First-principles data

crystal; symmetry; method; result
ZrNiIrAl; No. 216; r2SCAN meta-GGA; "mean Bader basin volume (Zr) 12.1 Å³; mean Bader basin volume (Ni) 14.7 Å³; mean Bader basin volume (Ir) 26.5 Å³; mean Bader basin volume (Al) 7.2 Å³"
C36H34N2; No. 2; r2SCAN+rVV10; "mean Bader basin volume (C) 10.4 Å³; mean Bader basin volume (H) 6.8 Å³; mean Bader basin volume (N) 11.1 Å³"